Simulation summary

Crystal; Symmetry; Case; Theory; Remark; Result; observed
Fe2PdI8; C2/m; -; r²SCAN+U+rVV10; -; "DOS effective mass m_d* of the conduction band 5.0 m_e; electron effective density of states (Nc) at 300 K 2.8e+20 per cm³; separation between the lowest conduction band and the next one of the same spin 0.08 eV; hole effective mass 3.3 m_e; hole density-of-states effective mass 8.1 m_e; effective valence band density of states (300 K) 5.8e+20 per cm³"; -
TiAlMo5; No. 42; -; DFT-PBEsol; -; density of states within about 0.2 eV of the Fermi energy 0.723 states/eV per atom; -
LaInMo2O8; P-3m1; -; r²SCAN+U; -; "hole effective mass m_h* in the (001) plane 5.5 m_e; hole effective mass along the c axis 1.4 m_e"; -
C3H5AuClN; No. 11; at 2 GPa; G0W0+BSE; -; "E_B of the lowest-lying direct exciton 1.187 eV; E_opt (first bright exciton) 4.415 eV; real part of the complex refractive index at 589 nm with excitonic effects 1.929"; -
CaPtGe2; No. 71; electron transport; r²SCAN+SOC; The undoped crystal's own electrons and holes change the coefficient by 10 μV/K or more up to 10²⁰ per cm³ at 300 K, up to 10²¹ at 600 K and up to 10²¹ at 900 K, and the second set's often at heavier doping and lower temperature too. Those values hang on the overlap, and on giving electrons and holes the same relaxation time. HSE06 gives these bands no gap; "peak τ-scaled power factor σS²/τ at 300 K 1.2 ×10¹⁰ W/(m K² s); peak τ-scaled power factor σS²/τ at 600 K 3.0 ×10¹⁰ W/(m K² s); peak τ-scaled power factor σS²/τ at 900 K 4.8 ×10¹⁰ W/(m K² s)"; -
ScZrRuCo; No. 99; +2.4% biaxial strain in the (100) plane; DFT-r2SCAN; -; lowest ω_opt(Γ) (< 0 if imaginary) 114.5 1/cm; -
VFe14Ge; No. 65; -; DFT-r2SCAN; -; "mean V Bader volume 10.2 Å3; mean Fe Bader volume 11.8 Å3; mean Ge Bader volume 15.0 Å3"; -
Cd3Zn2S4Te; No. 160; -; AM05; -; volume 24.7 A^3/atom; -
Pb2Bi2Se5; No. 164; -; r²SCAN+SOC; The undoped crystal's own electrons and holes change the coefficient by 10 μV/K or more up to 10¹⁸ per cm³ at 300 K, up to 10¹⁹ at 600 K and up to 10²⁰ at 900 K, and the second set's often at heavier doping and lower temperature too. Those values hang on the gap, and on giving electrons and holes the same relaxation time. r2SCAN usually makes a gap too narrow. HSE06 gives these bands a gap of 0.30 eV; "a-axis Seebeck coefficient α_a (undoped, T = 300 K) -96 μV K⁻¹; intrinsic c-axis thermopower at 600 K 284 μV K⁻¹; intrinsic c-axis thermopower at 900 K 336 μV K⁻¹"; -
RbLa2CuS4; Cmcm; temperature: 300; Boltzmann equation in the hybrid HSE06; -; "HSE06 lattice thermal conductivity κ_lat at 300 K, averaged over x, y and z 1.68 W/(m·K); phonon thermal conductivity κ_ph in the direction where it is lowest, from the Boltzmann equation with HSE06 at 300 K 1.39 W/(m·K); ratio of maximum to minimum directional lattice thermal conductivity at 300 K from the Boltzmann transport equation with HSE06 1.55; mean relative phonon linewidth at 300 K (BTE, HSE06) 3.75 %; relative coherence contribution to the lattice thermal conductivity at 300 K (BTE, HSE06) 9.84 %"; -
SrScIn2; No. 123; -; DFT-r2SCAN; -; density of states at the Fermi energy 0.58 per eV per atom; -
CdSeO3·H2O; No. 62; -; r²SCAN+rVV10; -; "E_hull 11 meV/atom; E_coh per atom 3.63 eV atom⁻¹; density ρ 4.52 g/cm3"; CdSeO3(H2O) (orthorhombic): density 4.355 g/cm³ (calculated from X-ray cell)
Ag6AuIn; No. 187; -; DFT-r2SCAN; -; worst-axis ρ_0λ 14.7 ×10⁻¹⁶ Ω m²; -
La2IrSi; No. 38; -; DFT-r2SCAN; -; density of states at the Fermi energy 0.85 per eV per atom; -
C9H15NO; No. 4; -; r²SCAN+rVV10; -; "absolute value of eQV_zz/h at the nitrogen nucleus 3.38 MHz; highest nuclear quadrupole resonance frequency of nitrogen 2.77 MHz"; -
Hf2Ga2Al; No. 12; -; DFT-r2SCAN; -; "interband ε_2 at 3 eV 17; interband ε_2 at 5 eV 11"; -